| crystal | symmetry | functional | result |
|---|---|---|---|
| Ca4PdAgAu2 | R-3m | r2SCAN meta-GGA | width of hyperbolic range 0.00 eV; mean interband ε2 from 800 to 2500 nm 7.7 |
| Sc₄ZnIn₃ | Im3̄m | phonons alone in r2SCAN, at 300 K | mean free path of electrons at 300 K in r2SCAN 9.3 nm |
| TaGe₂ | P4/nmm | r2SCAN meta-GGA | energy of formation -0.1 eV per atom |
| BaBiO3 | R-3 | r2SCAN meta-GGA | field gradient Vzz (O) 9.78 ×10²¹ V/m²; field gradient's asymmetry (O) 0.23; quadrupole coupling size (O) 6.05 MHz; highest NQR line (O) 1.80 MHz |
| MnCmO₄ | I4₁/amd | r2SCAN+U | electron density of states mass 7.9 m_e; effective density of conduction states at 300 K 5.6e+20 per cm³; distance to the next conduction band of its spin 0.42 eV; hole mass 3.6 m_e; hole density of states mass 17 m_e; effective density of valence states at 300 K 1.8e+21 per cm³ |
| Mg₂LaZn₂ | I4/mmm | r2SCAN+SOC | volume 23 Å³ per atom |
| CaGe₂VO₆ | C2/c | r2SCAN meta-GGA | Neel temperature 86 K; mean field temperature 340 K; Curie Weiss temperature -345 K; magnon bandwidth 60 meV; fastest magnon speed 24 km/s; slowest magnon speed 8.3 km/s |
| double perovskite Sr₂GdRuO₆ | - | r2SCAN meta-GGA | quadrupole coupling size (Gd) 66.6 MHz; highest NQR line (Gd) 34.7 MHz; field gradient Vzz (Ru) 0.75 ×10²¹ V/m²; field gradient's asymmetry (Ru) 0.65; quadrupole coupling size (Ru) 8.38 MHz; highest NQR line (Ru) 2.35 MHz |